Computed values

* trigonal In6N5P (P3m1, No. 156): r²SCAN unit cell volume (Z = 1) 204.7 Å³
* hexagonal Co3SiTa2 (P63/mmc, No. 194): r²SCAN conventional cell volume 149.9 Å³, number of atoms in the cell 12
* orthorhombic AuPdSn (Imm2, No. 44): r2SCAN+SOC unit cell volume (Z = 2) 120.1 Å³
* hexagonal C3N8Si3 (P-6, No. 174): PBEsol volume of the conventional unit cell (14 atoms) 114.5 Å³
* MgAgAs-type LuNiSb: PET-OMat-S (machine-learned potential) unit-cell volume 244.8 Å³, number of atoms in the cell 12
* tetragonal BaCoS4Sn (I-4, No. 82): PBE cell volume V (Z = 2) 392.6 Å³
* ScNaTe2 (P-3m1): vdW-DF2 cell volume V 125.3 Å³, number of atoms in the cell 4
* rhombohedral Hf4IrNi2Zn (R-3m, No. 166): r²SCAN volume of the unit cell (hexagonal axes, 24 atoms) 401.5 Å³